Formula & Symmetry & Method & Result \\
\hline
In3Ga2AlSb6 & C222 & r2SCAN meta-GGA & conventional cell volume 768.4 Å³; number of atoms in the cell 24; volume per atom 32.02 Å³ \\
AlGaInN3 & Cm, no. 8 & r2SCAN meta-GGA & conventional cell volume 147.6 Å³; number of formula units Z 2; volume per atom 12.30 Å³ \\
Al3MnN4 & P-43m, no. 215 & r2SCAN meta-GGA & unit cell volume 86.16 Å³; number of atoms in the cell 8 \\
Cs2CuIrCl6 & Fm-3m & DFT (PBEsol) & volume of the conventional unit cell (Z = 4) 936.9 Å³; volume per atom 23.42 Å³ \\
Ga2Te4Se & C2/m & r2SCAN+D4 & unit cell volume (14 atoms) 432.9 Å³ \\
MoS6W & P4/mmm, no. 123 & r2SCAN meta-GGA & cell volume V 202.7 Å³; number of atoms in the cell 8 \\
AcCaGePt & Amm2, no. 38 & r2SCAN meta-GGA & unit-cell volume (Z = 2) 215.2 Å³ \\
cubic F6K2Mn & - & DFT (PBEsol) & cell volume (36 atoms) 539.2 Å³; volume per atom 14.98 Å³ \\
Al3AsGaN3 & Cm, no. 8 & DFT (PBEsol) & conventional cell volume (Z = 2) 213.5 Å³ \\
Cs2MgFeH6 & P-3m1 & PET-OMat-S (machine-learned potential) & unit cell volume (Z = 1) 170.4 Å³; volume per atom 17.04 Å³ \\
WZ InP & - & PET-OMAD-S (machine-learned potential) & cell volume V 101.7 Å³; number of atoms in the cell 4; volume per atom 25.42 Å³ \\
Mg2GaSn & I4/mmm & HSE06 hybrid DFT & cell volume V (Z = 2) 170.6 Å³ \\
GeTi & P63/mmc, no. 194 & r2SCAN meta-GGA & unit cell volume 71.63 Å³; number of formula units Z 2; volume per atom 17.91 Å³ \\
delta′-SrSiO3 & P21/c & r2SCAN meta-GGA & volume of the conventional unit cell 546.4 Å³; number of atoms in the cell 40; volume per atom 13.66 Å³ \\
CuNi3 & Pm-3m, no. 221 & DFT (PBEsol) & volume of the conventional unit cell (4 atoms) 42.36 Å³ \\
HfZr3Ni2Ge2Si2 & Cm & MACE-MPA-0 (machine-learned potential) & cell volume V (20 atoms) 328.7 Å³ \\
C3Nb4Zn & P63/mmc, no. 194 & r2SCAN meta-GGA & unit cell volume 205.9 Å³; number of atoms in the cell 16 \\
Cd3HgTe5Zn & Cm, no. 8 & Stillinger-Weber (force field) & unit cell volume 654.5 Å³; number of atoms in the cell 20 \\
AsIn2P & P-4m2, no. 115 & PBE+D3(BJ) & cell volume V 109.1 Å³; number of atoms in the cell 4 \\
Ir3VY2 & R-3m, no. 166 & DFT (PBEsol) & cell volume (hexagonal axes, 18 atoms) 312.5 Å³ \\
HfIrSi2 & Pmn21 & DFT (PBE) & unit cell volume (Z = 2) 123.2 Å³ \\
AgAs4BaLi3Sr3 & Cm, no. 8 & PET-MAD-S 1.6 (machine-learned potential) & unit cell volume 597.1 Å³; number of atoms in the cell 24 \\
BGaP2 & P-4m2, no. 115 & WC & cell volume (4 atoms) 62.94 Å³ \\
BaCa4Te5 & P63/mmc, no. 194 & r2SCAN+rVV10 & unit cell volume 678.8 Å³; number of atoms in the cell 20 \\
Br2SSn2 & R-3m, no. 166 & rev-vdW-DF2 & cell volume V (hexagonal axes) 449.0 Å³; number of atoms in the cell 15 \\
NbO8Ti2V & Cmm2, no. 35 & SevenNet-l3i5 (machine-learned potential) & conventional cell volume (Z = 2) 268.2 Å³ \\
CoP2 & Pa-3 & r2SCAN meta-GGA & unit cell volume (Z = 4) 158.8 Å³ \\
BaInSn & Imm2 & r2SCAN meta-GGA & unit cell volume (12 atoms) 418.0 Å³; volume per atom 34.83 Å³ \\
BaO3Ta & Pm-3m, no. 221 & DFT-LDA & cell volume (Z = 1) 65.94 Å³ \\
AlGa3Sc3 & Cmcm, no. 63 & r2SCAN meta-GGA & unit cell volume 535.4 Å³; number of formula units Z 4 \\
CuFr2S4V & Fddd, no. 70 & r2SCAN+rVV10 & cell volume V 1887 Å³; number of formula units Z 8 \\
monoclinic CaGa2O4 & - & r2SCAN meta-GGA & cell volume (56 atoms) 740.3 Å³; volume per atom 13.22 Å³ \\